First-principles data

Q: What does N12-SX give for trigonal Sr2MnZnO2Se2 (P3m1) (remark: another spin order may be lower)?
A: The magnetic moment per formula unit is 5.00 μB.

Task: estimate the r²SCAN+U result for cubic LiCuO2 (Fd-3m).
Answer: magnetic moment per formula unit 2.0 μB

Task: estimate the r²SCAN+rVV10 result for monoclinic Ca3AlN3 (P21/c).
Answer: magnetic moment per formula unit 0.00 μB

Q: What does HSE06 hybrid DFT give for tetragonal CoPd2Al3 (P4/mmm) (remark: other calculations of this phase find no net moment)?
A: The magnetic moment per formula unit is 1.35 μB.